Calculated properties

compound & system & theory & remark & result \\
\hline
HfSi2 on CdZnTe2(110) & - & r2SCAN with HSE06 band edges & this method failed a lab check: a barrier's change between two contacts on one III–V crystal; this method failed a lab check: a barrier's change between two nitrides or other such compounds on Si or Ge & Schottky barrier Φ$_{n}$ 0.416 eV; Schottky barrier Φ$_{p}$ 1.06 eV \\
P42/mnm MoO2(101) on C2/c CaAl4O7(110) & - & r2SCAN+rVV10 with HSE06 band edges & this method failed a lab check: a barrier's change between two metals on one substrate & Schottky barrier Φ$_{n}$ 2.25 eV; Schottky barrier Φ$_{p}$ 3.63 eV \\
fcc Pd(100)/orthorhombic Gd$_{3}$NbO$_{7}$(010) stack & - & r2SCAN+rVV10 with HSE06 band edges & this method failed a lab check: a barrier's change between two metals on one substrate; 4f levels left out & Schottky barrier Φ$_{n}$ 2.23 eV; Schottky barrier Φ$_{p}$ 2.03 eV \\
TiN on top of Ga$_{2}$AsP(001) & - & r2SCAN with HSE06 band edges & this method failed a lab check: a barrier's change between two contacts on one III–V crystal; this method failed a lab check: a barrier's change between two nitrides or other such compounds on Si or Ge & Schottky barrier Φ$_{n}$ 1.37 eV; Schottky barrier Φ$_{p}$ 0.438 eV \\
WGe$_{2}$ on top of InAs(100) & - & r2SCAN with HSE06 band edges & this method failed a lab check: a barrier's change between two contacts on one III–V crystal; this method failed a lab check: a barrier's change between two nitrides or other such compounds on Si or Ge & Schottky barrier Φ$_{n}$ -0.41 eV; Schottky barrier Φ$_{p}$ 0.66 eV \\
Pt2Te3 on O-terminated diamond(110) & - & r2SCAN with HSE06 band edges & this method failed its lab check & Schottky barrier Φ$_{n}$ 3.04 eV; Schottky barrier Φ$_{p}$ 2.26 eV \\
R3m NiS(11-20) on Pm-3m BaSnO3(100) & - & r2SCAN+rVV10 with HSE06 band edges & this method failed a lab check: a barrier's change between two metals on one substrate & Schottky barrier Φ$_{n}$ 0.52 eV; Schottky barrier Φ$_{p}$ 2.07 eV \\
B in place of Si at the interface of NiSi(010) on Si(001) & 1.69×10¹⁴ per cm² & DFT-HSE06 & an idealized interface; the same calculation in r2SCAN failed its lab check & electron SBH 0.81 eV; SBH for holes 0.34 eV \\